Calculated properties

Formula; Functional; Remark; Result
CdS(110) [F-43m] on Cu2O(110) [Pn-3m], coincidence cell 2; r2SCAN+rVV10 with HSE06 band edges; -; "valence band discontinuity ΔE_v (positive if higher in CdS) -1.20 eV; conduction band discontinuity ΔE_c (positive if higher in CdS) -1.04 eV"
Cm AlGa3N4(010) [wurtzite (11-20)] on F-43m AlAs(110); r2SCAN+rVV10 with HSE06 band edges; -; "valence band discontinuity ΔE_v (positive if higher in AlGa3N4) -1.16 eV; conduction band discontinuity ΔE_c (positive if higher in AlGa3N4) 0.588 eV"
LaOCl(001) [P4/nmm] on Si(110) [Fd-3m], coincidence cell 2; r2SCAN+rVV10 with HSE06 band edges; -; "valence band discontinuity ΔE_v (positive if higher in LaOCl) -3.63 eV; conduction band discontinuity ΔE_c (positive if higher in LaOCl) 0.855 eV"
SiGe(110) [F-43m] on LaScO3(100) [Pnma]; r2SCAN+rVV10 with HSE06 band edges; -; "valence band discontinuity ΔE_v (positive if higher in SiGe) 3.97 eV; conduction band discontinuity ΔE_c (positive if higher in SiGe) -0.862 eV"
CuAlS2(110) [I-42d] on GaP(110) [F-43m]; r2SCAN+rVV10 with HSE06 band edges; not checked against measurements; "valence band discontinuity ΔE_v (positive if higher in CuAlS2) -0.60 eV; conduction band discontinuity ΔE_c (positive if higher in CuAlS2) 0.32 eV"
PtF4(010) [Fdd2] on BaHBr(101) [P4/nmm]; r2SCAN+rVV10 with HSE06 band edges; -; "valence band discontinuity ΔE_v (positive if higher in PtF4) -2.32 eV; conduction band discontinuity ΔE_c (positive if higher in PtF4) -3.10 eV"
MoS2(0001) [P63/mmc] on BiOF(001) [P4/nmm]; r2SCAN+rVV10 with HSE06 band edges; -; valence band discontinuity ΔE_v (positive if higher in MoS2) 1.78 eV
ScN(100) [Fm-3m] on TiO2(100) [P42/mnm]; r2SCAN+rVV10 with HSE06 band edges; -; "valence band discontinuity ΔE_v (positive if higher in ScN) 2.93 eV; conduction band discontinuity ΔE_c (positive if higher in ScN) 0.476 eV"
AlInN2(100) [Pmc21] [wurtzite (11-20)] on MgMoN2(10-10) [P63/mmc]; r2SCAN+rVV10 with HSE06 band edges; -; "valence band discontinuity ΔE_v (positive if higher in AlInN2) -1.74 eV; conduction band discontinuity ΔE_c (positive if higher in AlInN2) -0.50 eV"
ScNiSb(100) [F-43m] on SnO(001) [P4/nmm]; r2SCAN+rVV10 with HSE06 band edges; -; "valence band discontinuity ΔE_v (positive if higher in ScNiSb) 0.44 eV; conduction band discontinuity ΔE_c (positive if higher in ScNiSb) 0.56 eV"
Pm-3m CsAu(110) on Pm-3m BaSnO3(100), fit 3; r2SCAN+rVV10 with HSE06 band edges; -; "valence band discontinuity ΔE_v (positive if higher in CsAu) 1.62 eV; conduction band discontinuity ΔE_c (positive if higher in CsAu) 0.109 eV"
F-43m AlAs(110) on P42/nmc Zn3P2(100); r2SCAN+rVV10 with HSE06 band edges; -; "valence band discontinuity ΔE_v (positive if higher in AlAs) -0.53 eV; conduction band discontinuity ΔE_c (positive if higher in AlAs) 0.28 eV"
LaCuOSe(100) [P4/nmm] on Sr2In2O5(100) [Ima2]; r2SCAN+rVV10 with HSE06 band edges; -; "valence band discontinuity ΔE_v (positive if higher in LaCuOSe) 2.03 eV; conduction band discontinuity ΔE_c (positive if higher in LaCuOSe) 2.36 eV"
Cc Cu2SnS3(010) on I-42d CuAlS2(110); r2SCAN+rVV10 with HSE06 band edges; -; "valence band discontinuity ΔE_v (positive if higher in Cu2SnS3) 0.959 eV; conduction band discontinuity ΔE_c (positive if higher in Cu2SnS3) -1.57 eV"
PbS(100) [Fm-3m] on InP(100) [F-43m]; r2SCAN+rVV10 with HSE06 band edges; -; "valence band discontinuity ΔE_v (positive if higher in PbS) 0.232 eV; conduction band discontinuity ΔE_c (positive if higher in PbS) -0.707 eV"
YTaO4(11-1) [P2/c] on CdS(11-20) [P63mc]; r2SCAN+rVV10 with HSE06 band edges; -; "valence band discontinuity ΔE_v (positive if higher in YTaO4) -1.71 eV; conduction band discontinuity ΔE_c (positive if higher in YTaO4) 1.73 eV"
Fm-3m LiCl(100) on R-3m CsICl2(12-32); r2SCAN+rVV10 with HSE06 band edges; -; "valence band discontinuity ΔE_v (positive if higher in LiCl) -1.23 eV; conduction band discontinuity ΔE_c (positive if higher in LiCl) 3.46 eV"
CuGaTe2(103) [I-42d] on AgAlSe2(103) [I-42d]; r2SCAN+rVV10 with dielectric-dependent hybrid r2SCAN band edges; not checked against measurements; "valence band discontinuity ΔE_v (positive if higher in CuGaTe2) 1.51 eV; conduction band discontinuity ΔE_c (positive if higher in CuGaTe2) -0.14 eV"
ZrO2(001) [P42/nmc] on Te(10-10) [P3121]; r2SCAN+rVV10 with HSE06 band edges; -; "valence band discontinuity ΔE_v (positive if higher in ZrO2) -3.48 eV; conduction band discontinuity ΔE_c (positive if higher in ZrO2) 1.80 eV"
P4/nmm ThOTe(001) on P43212 ZnP2(001); r2SCAN+rVV10 with HSE06 band edges; -; "valence band discontinuity ΔE_v (positive if higher in ThOTe) -0.06 eV; conduction band discontinuity ΔE_c (positive if higher in ThOTe) -1.65 eV"
InGaN2(010) [Pmc21] [wurtzite (10-10)] on Ta3N5(110) [Cmcm]; r2SCAN+rVV10 with HSE06 band edges; -; "valence band discontinuity ΔE_v (positive if higher in InGaN2) -0.367 eV; conduction band discontinuity ΔE_c (positive if higher in InGaN2) -1.01 eV"
ZnSnSb2(110) [I-42d] on YPtSb(110) [F-43m]; r2SCAN+rVV10 with HSE06 band edges; -; "valence band discontinuity ΔE_v (positive if higher in ZnSnSb2) -0.42 eV; conduction band discontinuity ΔE_c (positive if higher in ZnSnSb2) -0.70 eV"
MgI2(0001) [P-3m1] on La2O3(01-11) [P-3m1]; r2SCAN+rVV10 with HSE06 band edges; -; "valence band discontinuity ΔE_v (positive if higher in MgI2) -0.84 eV; conduction band discontinuity ΔE_c (positive if higher in MgI2) -1.97 eV"
Pnma YFeO3(001) on I4mm BaSrTi2O6(100) [perovskite (110)]; r2SCAN+rVV10 with HSE06 band edges; -; "valence band discontinuity ΔE_v (positive if higher in YFeO3) 0.72 eV; conduction band discontinuity ΔE_c (positive if higher in YFeO3) 1.05 eV"